r2SCAN+rVV10 gives Hf$_3$SbN in Pm-3m a theoretical energy gap of 0.0 eV.